Calculated properties

DFT (r2SCAN) run on BaAgAuSnSe4 (No. 5) finished: unit-cell volume (16 atoms) = 468.7 Å³, volume per atom = 29.29 Å³
DFT (r2SCAN) run on NaCuMnSe2 (No. 186) finished: conventional cell volume (Z = 2) = 210.9 Å³, volume per atom = 21.09 Å³
DFT (r2SCAN) run on V7O8 (No. 121) finished: volume of the conventional unit cell = 298.5 Å³, number of atoms in the cell = 30
PBE+D3(BJ) run on W2Ti2S3Se5 (No. 156) finished: unit cell volume = 233.0 Å³, number of formula units Z = 1, volume per atom = 19.42 Å³
PBEsol+D3(BJ) run on NaTlO2 (No. 166) finished: cell volume V (hexagonal axes) = 158.7 Å³, number of formula units Z = 3, volume per atom = 13.23 Å³
DFT (PBE) run on CdSnO3 (Cm) finished: volume of the unit cell (20 atoms) = 265.8 Å³
EAM (force field) run on MoAu3 (No. 139) (remark: doubtful: it relaxed to a cell whose proportions differ from the given one's by over 8%) finished: conventional cell volume = 137.9 Å³, number of formula units Z = 2, volume per atom = 17.23 Å³
PET-MAD-S 1.6 (machine-learned potential) run on BaZn2 (Imma) finished: cell volume V (12 atoms) = 333.7 Å³, volume per atom = 27.81 Å³
rev-vdW-DF2 run on Zr2Sn3S4Se6 (No. 156) finished: cell volume (Z = 1) = 376.6 Å³
DFT (r2SCAN) run on AgScZrTiTe6 (P1) finished: cell volume V (Z = 1) = 318.6 Å³
r²SCAN+U run on CaMoO3 (No. 14) finished: unit cell volume = 240.2 Å³, number of formula units Z = 4
r²SCAN0 run on LiSn2As2 (R-3m) finished: unit cell volume (hexagonal axes, Z = 3) = 354.4 Å³, volume per atom = 23.63 Å³